In3AlN4 (P3m1) by GGA-PBEsol => cell volume (8 atoms) 113.7 Å³
orthorhombic PtNa2Se2 (Cmc2_1, No. 36) by GGA-PBEsol => cell volume (Z = 4) 445.6 Å³
orthorhombic NiC (Cmcm, No. 63) by MACE-MPA-0 (machine-learned potential) => cell volume (Z = 4) 64.67 Å³, volume per atom 8.083 Å³
hexagonal AgCl (P6_3/mmc, No. 194) by r2SCAN+D3(BJ) => cell volume (4 atoms) 98.84 Å³